1. magnesium zirconium nitride MgZrN₂ (I4₁/amd): DFT (r2SCAN) lattice thermal conductivity along a at 300 K by the Boltzmann equation in r2SCAN 13.02 W/(m K), lattice thermal conductivity along b at 300 K by the Boltzmann equation in r2SCAN 13.02 W/(m K), lattice thermal conductivity along c at 300 K by the Boltzmann equation in r2SCAN 10.46 W/(m K), free path beyond which half of the heat is carried at 300 K by the Boltzmann equation in r2SCAN 106.2 nm, mean lattice thermal conductivity with one isotope of each element at 300 K by the Boltzmann equation in r2SCAN 12.42 W/(m K), share of the heat-carrying phonons' scattering that is by four-phonon collisions at 300 K by the Boltzmann equation in r2SCAN 10.2 %
2. MgMoN2 (P63/mmc): DFT (r2SCAN) lattice thermal conductivity along a at 300 K by the Boltzmann equation in r2SCAN 67.26 W/(m K), lattice thermal conductivity along b at 300 K by the Boltzmann equation in r2SCAN 67.26 W/(m K), lattice thermal conductivity along c at 300 K by the Boltzmann equation in r2SCAN 30.53 W/(m K), free path beyond which half of the heat is carried at 300 K by the Boltzmann equation in r2SCAN 84.3 nm, mean lattice thermal conductivity with one isotope of each element at 300 K by the Boltzmann equation in r2SCAN 67.18 W/(m K), share of the heat-carrying phonons' scattering that is by four-phonon collisions at 300 K by the Boltzmann equation in r2SCAN 1.7 %